Simulation summary

compound & space group & method & net magnetic moment μ [μB per atom] \\
\hline
FeNi2Au & R-3m & DFT (PBEsol) & 1.0 \\
Sr3ScCrO6 & R-3c & r²SCAN+U & 0.0 \\
MnRh14Zn & Amm2 & r2SCAN meta-GGA & 0.0 \\
LaYCo2O6 & Pmc21 & r²SCAN+U & 0.0 \\